Calculated properties

HSE06 run on Hf2ON2 in P1, interstitial Hf (remark: further charges may be stable) finished: (+/0) thermodynamic transition level above the valence band edge = 2.80 eV, (+/0) thermodynamic transition level below the conduction band edge = 0.35 eV, (0/3-) thermodynamic transition level above the valence band edge = 3.11 eV, (0/3-) thermodynamic transition level below the conduction band edge = 0.05 eV, (3-/4-) thermodynamic transition level above the valence band edge = 3.14 eV, (3-/4-) thermodynamic transition level below the conduction band edge = 0.02 eV
r²SCAN+rVV10 with HSE06 band edges run on In3AsSe6 in P-1, F_{Se}, lattice site 2i, frac. coords [0.26, 0.95, 0.09] finished: (+/-) thermodynamic transition level above the valence band edge = 0.98 eV, (+/-) thermodynamic transition level below the conduction band edge = 0.43 eV
HSE06 run on monoclinic HfO2 in P21/c, W on Hf's site next to interstitial O (remark: W_Hf–O_i(+2) is lower with its parts further apart) finished: (2+/0) thermodynamic transition level above the valence band edge = 1.74 eV, (2+/0) thermodynamic transition level below the conduction band edge = 3.95 eV
HSE06 run on aluminum tantalum oxide AlTaO4 in I4_1md, Ta_{Al} finished: (2+/+) thermodynamic transition level above the valence band edge = 3.33 eV, (2+/+) thermodynamic transition level below the conduction band edge = 0.95 eV, (+/0) thermodynamic transition level above the valence band edge = 3.51 eV, (+/0) thermodynamic transition level below the conduction band edge = 0.76 eV, (0/-) thermodynamic transition level above the valence band edge = 3.93 eV, (0/-) thermodynamic transition level below the conduction band edge = 0.35 eV
r²SCAN+rVV10 with HSE06 band edges run on magnesium mercury cadmium selenide MgHg2Cd2Se5 in I-4m2, Vac_{Se}, crystallographic site 2c, frac. coords. [0, 0.5, 0.25] finished: (2+/0) thermodynamic transition level above the valence band edge = 0.56 eV, (2+/0) thermodynamic transition level below the conduction band edge = 0.41 eV
HSE06 run on cadmium phosphide CdP2 in I4_122, O_{P} (remark: further charges may be stable) finished: (+/-) thermodynamic transition level above the valence band edge = 1.33 eV, (+/-) thermodynamic transition level below the conduction band edge = 0.04 eV
r²SCAN with HSE06 band edges run on SrZr(PO4)2 in P-1, Al_{Zr} (remark: further charges may be stable) finished: (0/-) thermodynamic transition level above the valence band edge = 1.87 eV, (0/-) thermodynamic transition level below the conduction band edge = 4.23 eV
r2SCAN run on indium gallium zinc oxide InGaZnO4 in P2/m, Sn_{In}–W_{In}, ordered alloy (remark: at or just beyond a band edge in HSE06) finished: (2+/+) thermodynamic transition level above the valence band edge = 2.08 eV
HSE06 run on BaZrO3 in I4/mcm, Zr vacancy finished: (4+/3+) thermodynamic transition level above the valence band edge = 0.54 eV, (4+/3+) thermodynamic transition level below the conduction band edge = 4.16 eV, (0/4-) thermodynamic transition level above the valence band edge = 1.45 eV, (0/4-) thermodynamic transition level below the conduction band edge = 3.25 eV
HSE06 run on CdCON2H4Cl2 in P-1, O_{N}, lattice site 2i, frac. coords [0.23, 0.84, 0.42] finished: (+/-) thermodynamic transition level above the valence band edge = 4.20 eV, (+/-) thermodynamic transition level below the conduction band edge = 1.05 eV
r2SCAN run on α-Al2O3, C_{Al}–O_{i} (remark: the host may rearrange around C_Al–O_i(+3)) finished: (3+/2+) thermodynamic transition level above the valence band edge = -0.13 eV
r²SCAN+rVV10 with HSE06 band edges run on Cd2Sn2SbP3 in C2, C on Sb's site finished: (0/-) thermodynamic transition level above the valence band edge = 0.03 eV, (0/-) thermodynamic transition level below the conduction band edge = 0.78 eV